First-principles data

According to r2SCAN, the (110) surface plane of MgCrVO4 (magnesium chromium vanadium oxide) in Imma has an E_ads of CO (this calculation's functional) of -0.90 eV.